r2SCAN predicts that the complex formed by O on the As site and Si on the As site in zinc-blende GaAs (F4̄3m, #216) (remark: the host may rearrange around O_As–Si_As(-2); the host may rearrange around O_As(-1)) has an association energy for (O_As–Si_As)²⁻ from O_As⁻ + Si_As⁻ (positive = bound) of -0.10 eV. r2SCAN gives LaHO (P4/nmm) a La-projected mean phonon frequency of 137 cm^-1, an O-projected mean phonon frequency of 330 cm^-1 and a H-projected mean phonon frequency of 869 cm^-1. r2SCAN gives orthorhombic ScMg₄Zr (Pmmm, #47) a ħω_p (intraband, unscreened) of 3.58 eV, a smallest eigenvalue of the unscreened plasma frequency tensor of 2.65 eV, a lowest volume plasmon energy Ep of 12.82 eV, a negative of the ratio of the real to the imaginary part of the permittivity at 633 nm of 0.77, a solar absorptance of an opaque sample of 35 % and a VLT (10 nm film) of 34 %. r2SCAN+rVV10 gives InSe3 (P1) a single-crystal elastic constant C45 of -2.5 GPa, a single-crystal elastic constant C46 of 1.6 GPa and a single-crystal elastic constant C56 of 3.4 GPa. r2SCAN with HSE06 band edges predicts that a NbRh/Si(111) Schottky junction (remark: this method failed its lab check) has a Schottky barrier to the conduction band of 0.52 eV and a Schottky barrier to the valence band of 0.60 eV. r2SCAN+rVV10 predicts that cubic CdSe(100) with a 3R-CuCrO₂(11̄02) overlayer has an interfacial work of separation of 0.76 J m-2, a shortest film–substrate distance of 2.26 Å and an interfacial dipole of -0.09 eV. r2SCAN0 gives tetragonal BaCa₇Te₈F₄₈ (I4mm, #107) a formation energy from the elements of -2.92 eV/atom. r2SCAN+U predicts that TiNbO4 (I41md) has a bulk modulus B of 207 GPa. r2SCAN gives Pd3Cu4Ag (I4/mmm) a plasma frequency of 5.57 eV, an RMS Fermi velocity of 8.39 ×10⁵ m/s, an electrical resistivity times electron MFP of 13.6 ×10⁻¹⁶ Ω m², a lowest free-carrier plasma energy of 5.51 eV, a Drude plasma energy (maximum over directions) of 5.70 eV and a product of resistivity and electron mean free path along the most favourable axis of 12.9 ×10⁻¹⁶ Ω m². r2SCAN predicts that Pd8B2As (C2/m) has a formation energy from the elements of -0.22 eV/atom. r2SCAN predicts that orthorhombic Ni₆Be₅B (Cmmm, #65) has a D(EF) of 0.38 per eV per atom. r2SCAN gives tetragonal Ti₂TaGe₂ (P4/mbm, #127) a formation energy from the elements of -0.65 eV/atom. GW (G0W0 from PBEsol) predicts that tetragonal K₂MgCl₂I₂ (I4/mmm, #139) (at 1 GPa) has a computed energy gap of 6.06 eV. r2SCAN predicts that tetragonal Nb₂PtBe₂ (P4/mbm, #127) has a D(EF) of 0.44 per eV per atom. r2SCAN0 gives rhombohedral RbZn₇Pd₇TaF₄₈ (R3, #146) a volume per atom of 12.6 Å3/atom. r2SCAN+rVV10 predicts that monoclinic LiAlP₂S₆ (C2/c, #15) (at 300 K) has a lattice thermal conductivity κL in the a direction of 5.5 W/(m·K), a b-direction phonon thermal conductivity kph of 5.6 W/(m·K) and a lattice thermal conductivity along [001] of 1.4 W/(m·K).